{"compound": "rhombohedral perovskite BiAlO3", "system": "gap: HSE06, wavelength: 589, thickness: 500", "method": "r2SCAN with spin-orbit coupling, by independent particles and with the shift to HSE06's gap, where absorption reaches 1 per μm", "photon energy at which absorption reaches 1 per μm with spin-orbit coupling [eV]": 3.64}